[PBEsol] TaWNb2C4 (Pmm2): min. optical phonon freq. at Γ (imag. as negative) = 132.4 cm⁻¹, λ_ep = 0.854, 300 K electron mean free path = 2.370 nm
[PBEsol] In2AlGaP2Sb2 (Cm), -2.4% biaxial strain in the (010) plane, other dimensions held: min. optical phonon freq. at Γ (imag. as negative) = 32.67 cm⁻¹
[PBEsol] Ca₂MgO₃ (No. 164): min. optical phonon freq. at Γ (imag. as negative) = 162.8 cm⁻¹, orientationally averaged electronic relative permittivity ε_r,∞ = 3.748, long-wavelength refractive index n_∞ averaged over polarisation directions = 1.936, Δn (n_e − n_o) = -0.003
[PBEsol] V₂RhC (No. 160): min. optical phonon freq. at Γ (imag. as negative) = 101.2 cm⁻¹, ab-plane electron-phonon resistivity at room temperature = 18.94 μΩ cm, c-axis electron-phonon resistivity at room temperature = 49.73 μΩ cm, λ_ep = 0.412, 300 K electron mean free path = 4.990 nm